Simulation summary

- LaCo6Ge6 (P6/mmm): DFT (r2SCAN) quadrupole coupling size (Co) 20.0 MHz, highest NQR line (Co) 4.29 MHz
- C13H8I2O (Ccc2): r2SCAN+rVV10 quadrupole coupling size (I) 1785 MHz, highest NQR line (I) 535 MHz
- tetragonal ordered ScTa0.5Nb0.5Ge (P-4m2): DFT (r2SCAN) quadrupole coupling size (Ta) 442 MHz, highest NQR line (Ta) 94.8 MHz, field gradient Vzz (Nb) 1.69 ×10²¹ V/m², field gradient's asymmetry (Nb) 0.00, quadrupole coupling size (Nb) 13.1 MHz, highest NQR line (Nb) 2.18 MHz
- Y5Zn2Ga (I4/mcm): DFT (r2SCAN) quadrupole coupling size (Ga) 15.6 MHz, highest NQR line (Ga) 7.79 MHz
- tetragonal CaRh2Ga2B (P4/mmm): DFT (r2SCAN) quadrupole coupling size (B) 1.78 MHz, highest NQR line (B) 0.892 MHz
- rhombohedral Sc4Hf3NbN8 (R-3m): DFT (r2SCAN) quadrupole coupling size (Nb) 6.30 MHz, highest NQR line (Nb) 1.05 MHz
- orthorhombic Ni5Zn2B2 (Cmce): DFT (r2SCAN) quadrupole coupling size (B) 0.082 MHz, highest NQR line (B) 0.044 MHz
- orthorhombic TiCoGa2 (Cmcm): DFT (r2SCAN) quadrupole coupling size (Co) 22.4 MHz, highest NQR line (Co) 4.72 MHz, field gradient Vzz (Ga) 5.25 ×10²¹ V/m², field gradient's asymmetry (Ga) 0.23, quadrupole coupling size (Ga) 21.7 MHz, highest NQR line (Ga) 10.9 MHz
- tetragonal PuTc2Ge2C (P4/mmm): DFT (r2SCAN) quadrupole coupling size (Ge) 23.6 MHz, highest NQR line (Ge) 3.93 MHz, field gradient Vzz (C) 2.60 ×10²¹ V/m², field gradient's asymmetry (C) 0.00
- orthorhombic Ag3InGa2 (Pmmn): DFT (r2SCAN) quadrupole coupling size (Ga) 21.1 MHz, highest NQR line (Ga) 11.4 MHz
- Sc4MgNi (F-43m): DFT (r2SCAN) quadrupole coupling size (Ni) 31.6 MHz, highest NQR line (Ni) 15.8 MHz
- rhombohedral Mg2Zn15Ga2 (R-3m): DFT (r2SCAN) quadrupole coupling size (Ga) 24.9 MHz, highest NQR line (Ga) 12.4 MHz
- monoclinic LaMg11Pd (C2/m): DFT (r2SCAN) quadrupole coupling size (Pd) 48.2 MHz, highest NQR line (Pd) 13.4 MHz
- Ba2Cu3AlGe4 (P-4m2): DFT (r2SCAN) quadrupole coupling size (Al) 3.43 MHz, highest NQR line (Al) 1.03 MHz
- orthorhombic HfPdSb (Pnma): DFT (r2SCAN) quadrupole coupling size (Pd) 38.8 MHz, highest NQR line (Pd) 11.5 MHz, field gradient Vzz (Sb) 10.9 ×10²¹ V/m², field gradient's asymmetry (Sb) 0.81, quadrupole coupling size (Sb) 143 MHz, highest NQR line (Sb) 39.0 MHz
- hexagonal ZrTiSnC (P63mc): DFT (r2SCAN) quadrupole coupling size (Ti) 9.69 MHz, highest NQR line (Ti) 2.08 MHz, field gradient Vzz (Sn) -30.4 ×10²¹ V/m², field gradient's asymmetry (Sn) 0.00, field gradient Vzz (C) 0.18 ×10²¹ V/m², field gradient's asymmetry (C) 0.00
- tetragonal CsCaHCl2 (P4/mmm): r2SCAN+rVV10 quadrupole coupling size (Ca) 3.25 MHz, highest NQR line (Ca) 0.697 MHz, field gradient Vzz (H) 0.50 ×10²¹ V/m², field gradient's asymmetry (H) 0.00, quadrupole coupling size (H) 0.035 MHz, highest NQR line (H) 0.026 MHz
- Ba3Hf2TiO9 (P-3m1): DFT (r2SCAN) quadrupole coupling size (Ti) 1.22 MHz, highest NQR line (Ti) 0.261 MHz
- trigonal NaSrScF6 (P-31c): DFT (r2SCAN) quadrupole coupling size (Sr) 0.660 MHz, highest NQR line (Sr) 0.110 MHz, field gradient Vzz (Sc) 0.91 ×10²¹ V/m², field gradient's asymmetry (Sc) 0.00, quadrupole coupling size (Sc) 4.85 MHz, highest NQR line (Sc) 1.04 MHz
- tetragonal Zr4RuRh3 (I4/mmm): DFT (r2SCAN) quadrupole coupling size (Ru) 5.51 MHz, highest NQR line (Ru) 1.65 MHz
- Sr2ZnBiSb (Cmc21): r2SCAN+rVV10 quadrupole coupling size (Bi) 397 MHz, highest NQR line (Bi) 64.4 MHz, field gradient Vzz (Sb) 18.8 ×10²¹ V/m², field gradient's asymmetry (Sb) 1, quadrupole coupling size (Sb) 247 MHz, highest NQR line (Sb) 65.4 MHz
- tetragonal Ti2NbMn (P4/mmm): DFT (r2SCAN) quadrupole coupling size (Nb) 25.5 MHz, highest NQR line (Nb) 4.24 MHz, field gradient Vzz (Mn) 2.17 ×10²¹ V/m², field gradient's asymmetry (Mn) 0.00, quadrupole coupling size (Mn) 17.4 MHz, highest NQR line (Mn) 5.21 MHz
- Sr2Au6GeSi (Pmmn): DFT (r2SCAN) quadrupole coupling size (Ge) 18.3 MHz, highest NQR line (Ge) 2.90 MHz, field gradient Vzz (Si) 1.10 ×10²¹ V/m²
- CrBr2 (C2/m): r2SCAN+U+rVV10 quadrupole coupling size (Br) 90.3 MHz, highest NQR line (Br) 45.8 MHz
- triclinic RbKSnSe2S (P-1): r2SCAN+rVV10 quadrupole coupling size (K) 1.09 MHz, highest NQR line (K) 0.556 MHz, field gradient Vzz (Sn) -13.1 ×10²¹ V/m², field gradient's asymmetry (Sn) 1, field gradient Vzz (S) 15.9 ×10²¹ V/m², field gradient's asymmetry (S) 0.10
- CsNaHg2I6 (R-3): r2SCAN+rVV10 quadrupole coupling size (Na) 0.059 MHz, highest NQR line (Na) 0.029 MHz, field gradient Vzz (I) 55.6 ×10²¹ V/m², field gradient's asymmetry (I) 0.18, quadrupole coupling size (I) 925 MHz, highest NQR line (I) 276 MHz
- Sn2TeBr2 (R-3m): r2SCAN+rVV10 quadrupole coupling size (Br) 28.3 MHz, highest NQR line (Br) 14.1 MHz
- rhombohedral Sr2Pd2Au15 (R-3m): DFT (r2SCAN) quadrupole coupling size (Pd) 48.2 MHz, highest NQR line (Pd) 14.5 MHz
- orthorhombic Ba2MgAgZn2 (Ibam): DFT (r2SCAN) quadrupole coupling size (Zn) 5.01 MHz, highest NQR line (Zn) 1.48 MHz
- monoclinic LaBS3 (C2/m): DFT (r2SCAN) quadrupole coupling size (B) 0.246 MHz, highest NQR line (B) 0.125 MHz
- tetragonal CaSc2Zn3 (P4/mmm): DFT (r2SCAN) quadrupole coupling size (Sc) 6.07 MHz, highest NQR line (Sc) 1.30 MHz
- hexagonal Ti4ZnInO2 (P-6m2): DFT (r2SCAN) quadrupole coupling size (In) 372 MHz, highest NQR line (In) 62.0 MHz, field gradient Vzz (O) -0.74 ×10²¹ V/m², field gradient's asymmetry (O) 0.00, quadrupole coupling size (O) 0.459 MHz, highest NQR line (O) 0.138 MHz